DFT results

Sn5C [Pm] was studied in r2SCAN, where its cell volume V (72 atoms) equals 2329 Å³ and its volume per atom equals 32.35 Å³.

Within LDA, MgPb3SnTe5 [R3m] is found to have a cell volume V (hexagonal axes) of 917.1 Å³, a number of formula units Z of 3 and a volume per atom of 30.57 Å³.

ε1-Cu3Ge was studied in revTPSS, where its cell volume V (8 atoms) equals 96.88 Å³.

Hg6SSe2Te3 [P3m1] was studied in rev-vdW-DF2, where its cell volume V equals 397.7 Å³, its number of atoms in the cell equals 12 and its volume per atom equals 33.14 Å³.

Within PBE+D3(BJ), ZrSSe [R3m] is found to have a cell volume V (hexagonal axes, Z = 3) of 206.3 Å³.

Gd3CoRh2Sn3 [P-62m] was studied in r2SCAN, where its cell volume V equals 187.2 Å³ and its number of formula units Z equals 1.

Ti6C5 [C2/m] was studied in r2SCAN, where its cell volume V equals 244.2 Å³, its number of formula units Z equals 2 and its volume per atom equals 11.10 Å³.

Within r2SCAN, BaSn(BO3)2 [P6_3/m] is found to have a cell volume V (20 atoms) of 258.2 Å³ and a volume per atom of 12.91 Å³.

Within r2SCAN, anti-La2O3-type Mg3N2 is found to have a cell volume V (Z = 1) of 57.60 Å³.

C15H9F3O2 [P2_1] was studied in r2SCAN+rVV10, where its cell volume V (58 atoms) equals 587.5 Å³ and its volume per atom equals 10.13 Å³.

Within MACE-MPA-0 (machine-learned potential), RuNiAl2 [Fm-3m] is found to have a cell volume V (Z = 4) of 204.3 Å³.

Within HSE06, Li2Lu2CdTe5 [P3m1] is found to have a cell volume V (10 atoms) of 293.3 Å³.

Within PET-MAD-S 1.6 (machine-learned potential), MgHf3C [Pm-3m] is found to have a cell volume V (5 atoms) of 92.51 Å³.

Co4Sn5 [Pnma] was studied in r2SCAN, where its cell volume V (Z = 4) equals 642.2 Å³ and its volume per atom equals 17.84 Å³.

Within EAM (force field), Ti4CuAg [P4/mmm] is found to have a cell volume V (Z = 1) of 101.0 Å³.

Pb2BiNbO6 [Amm2] was studied in CHGNet 0.3.0 (machine-learned potential), where its cell volume V (20 atoms) equals 369.8 Å³.

K4Ag3O4 [I4/mmm] was studied in r2SCAN, where its cell volume V (Z = 2) equals 487.7 Å³ and its volume per atom equals 22.17 Å³.

Within PBEsol, YHf2Ir2 [Fmmm] is found to have a cell volume V of 424.1 Å³ and a number of formula units Z of 4.

Rb2ZnTiO4 [C2221] was studied in r2SCAN, where its cell volume V (32 atoms) equals 562.9 Å³ and its volume per atom equals 17.59 Å³.

CrO2 [Pnma] was studied in r2SCAN+U, where its cell volume V equals 124.9 Å³ and its number of atoms in the cell equals 12.

Within HSE06, Mo3WOs2Te8 [P1] is found to have a cell volume V of 358.3 Å³ and a number of formula units Z of 1.

TiIrPtCo [Pmmm] was studied in PET-OMat-S (machine-learned potential), where its cell volume V (Z = 1) equals 55.19 Å³.

Pt4CuAl3 [Cmmm] was studied in PBE, where its cell volume V (Z = 2) equals 229.9 Å³.

Within r2SCAN+rVV10, β-PbO [Pbcm] is found to have a cell volume V of 153.8 Å³ and a number of formula units Z of 4.

Within PET-OMat-S (machine-learned potential), TiCr6Ge6 [P6/mmm] is found to have a cell volume V of 179.3 Å³ and a number of formula units Z of 1.

Ca2AlTaO6 [P2_1/c] was studied in r2SCAN, where its cell volume V (20 atoms) equals 221.0 Å³.

CdSn4Se5 [I4/m] was studied in r2SCAN, where its cell volume V equals 532.5 Å³ and its number of atoms in the cell equals 20.

Sr2HfZrO6 [P4/mcc] was studied in PBE, where its cell volume V equals 281.6 Å³ and its number of formula units Z equals 2.

FeTi2Si2 [C2/m] was studied in PBEsol, where its cell volume V (Z = 4) equals 274.5 Å³ and its volume per atom equals 13.72 Å³.

HfZrGe2O8 [P-4m2] was studied in MACE-MPA-0 (machine-learned potential), where its cell volume V (12 atoms) equals 131.0 Å³ and its volume per atom equals 10.92 Å³.

Cs2MnCl4Br2 [I4/mmm] was studied in PBEsol+U, where its cell volume V equals 543.6 Å³, its number of formula units Z equals 2 and its volume per atom equals 30.20 Å³.

Within PBEsol, PtBi2 [I4/mmm] is found to have a cell volume V of 145.6 Å³ and a number of formula units Z of 2.